DFT results

Crystal & Symmetry & Functional & Result & expt. \\
\hline
InAlSe3 & C2/m & r2SCAN+rVV10 & energy above hull (E$_{hull}$) 88 meV per atom; cohesive energy E$_{c}$ 3.66 eV/atom; mass per unit volume 4.74 g/cm3 & - \\
K$_{3}$TlMn$_{2}$Br$_{8}$ & P$\bar{3}$m1 & r2SCAN+U+rVV10 & energy above hull (E$_{hull}$) 126 meV per atom; mass per unit volume 3.44 g/cm3; formation energy E$_{f}$ calculated with spin–orbit coupling (SOC) -1.401 eV/atom & - \\
ordered Ca$_{3}$Sb$_{0.5}$As$_{1.5}$ & Cmc2$_{1}$ & r2SCAN+rVV10 & energy above hull (E$_{hull}$) 86 meV per atom; cohesive energy E$_{c}$ 3.78 eV/atom; mass per unit volume 3.20 g/cm3; formation energy E$_{f}$ calculated with spin–orbit coupling (SOC) -1.257 eV/atom & - \\
Ba$_{2}$Sr$_{2}$Bi$_{2}$Se & I4/mmm & r2SCAN+rVV10 & energy above hull (E$_{hull}$) 89 meV per atom; cohesive energy E$_{c}$ 3.72 eV/atom; mass per unit volume 5.38 g/cm3; formation energy E$_{f}$ calculated with spin–orbit coupling (SOC) -1.403 eV/atom & - \\
NiAlAm$_{3}$S$_{7}$ & P6$_{3}$ & r²SCAN & energy above hull (E$_{hull}$) 18 meV per atom; cohesive energy E$_{c}$ 4.57 eV/atom; mass per unit volume 6.71 g/cm3; formation energy E$_{f}$ calculated with spin–orbit coupling (SOC) -1.623 eV/atom & - \\
PtSi3P2 & P1 & r²SCAN & energy above hull (E$_{hull}$) 0.0 meV per atom; cohesive energy E$_{c}$ 4.87 eV/atom; mass per unit volume 5.51 g/cm3; formation energy E$_{f}$ calculated with spin–orbit coupling (SOC) -0.456 eV/atom & - \\
LaAgSnTe$_{3}$ & Cmcm & r2SCAN+rVV10 & energy above hull (E$_{hull}$) 88 meV per atom; cohesive energy E$_{c}$ 3.89 eV/atom; mass per unit volume 6.63 g/cm3; formation energy E$_{f}$ calculated with spin–orbit coupling (SOC) -0.819 eV/atom & - \\
Rb$_{2}$HgSiTe$_{4}$ & I$\bar{4}$2m & r2SCAN+rVV10 & energy above hull (E$_{hull}$) 0.0 meV per atom; cohesive energy E$_{c}$ 2.81 eV/atom; mass per unit volume 5.46 g/cm3; formation energy E$_{f}$ calculated with spin–orbit coupling (SOC) -0.658 eV/atom & - \\
Li$_{5}$CrF$_{8}$ & Cmmm & r2SCAN+U & energy above hull (E$_{hull}$) 41 meV per atom; mass per unit volume 2.90 g/cm3 & - \\
Mg$_{4}$B$_{6}$O$_{12}$S & I$\bar{4}$3m & r²SCAN & energy above hull (E$_{hull}$) 0.0 meV per atom; cohesive energy E$_{c}$ 6.20 eV/atom; mass per unit volume 2.83 g/cm3 & - \\
TlCoF$_{5}$ & C2/c & r2SCAN+U & energy above hull (E$_{hull}$) 25 meV per atom; mass per unit volume 5.89 g/cm3; formation energy E$_{f}$ calculated with spin–orbit coupling (SOC) -2.123 eV/atom & - \\
silver antimony sulfide & Fdd2 & r²SCAN & energy above hull (E$_{hull}$) 39 meV per atom; cohesive energy E$_{c}$ 3.06 eV/atom; mass per unit volume 5.50 g/cm3; formation energy E$_{f}$ calculated with spin–orbit coupling (SOC) -0.217 eV/atom & AgSbS2 (phase not stated): density = 5.2 g/cm³, formation enthalpy = -103 kJ/mol, or -0.267 eV/atom (298 K, EMF) \\